Calculated properties

Within r2SCAN+rVV10, Sn5GeSe6 (C2/m) is found to have a field gradient Vzz (Ge) of 0.95 ×10²¹ V/m², a quadrupole coupling size (Ge) of 4.50 MHz and a highest NQR line (Ge) of 0.748 MHz.
A Ni(Cu) center in Cu₂CdGeTe₂S₂ (C2, no. 5) was studied in r2SCAN with HSE06 band edges, where its emission width at 300 K (hole capture at charge 0) equals 0.19 eV.
Within DFT (PBEsol), Rh₂CdCu₃ (Cmmm, no. 65) is found to have a volume of 13.3 Å³/atom.
Ag₄Te₂SeS₅ (Amm2, no. 38) was studied in r2SCAN+rVV10, where its electrons per atom (filled shells, Ag 4d) equals 9.7, its band centre from the Fermi level (filled shells, Ag 4d) equals -3.98 eV, its electrons per atom (filled shells, Te 5s) equals 1.9, its band centre from the Fermi level (filled shells, Te 5s) equals -12.14 eV, its electrons per atom (filled shells, Te 5p) equals 3.3 and its electrons per atom (filled shells, Se 4p) equals 4.8.
Ge substituting for Si in CoPdSi (P4/nmm) (1 in 8) was studied in DFT (PBEsol), where its density of states within about 0.4 eV of the Fermi level equals 0.887 states/eV per atom.
C₁₉H₁₂O₂S (P-1, no. 2) was studied in r2SCAN+rVV10 shifted to the HSE06 gap, where its refractive index at 589 nm (at 22° from b) equals 1.60, its refractive index at 589 nm (at 23° from a) equals 2.19 and its refractive index at 589 nm (at 26° from c) equals 3.56.
Hg₂SnF₈ (C2/m, no. 12) was studied in DFT (r2SCAN), where its electron mass (at 8° from a) equals 0.38 m_e, its electron mass (at 8° from the normal to the ab plane) equals 0.42 m_e and its electron mass (along b) equals 0.50 m_e.
SmAu2Al2 (P4/nmm) was studied in DFT (r2SCAN), where its unscreened plasma energy of free electrons equals 5.39 eV, its least unscreened plasma energy over polarisations equals 4.50 eV, its lowest plasmon equals 12.49 eV, its plasmonic quality −ε1/ε2 at 633 nm equals 0.45, its sunlight absorbed by an opaque piece equals 38 % and its daylight through a 10 nm film equals 38 %.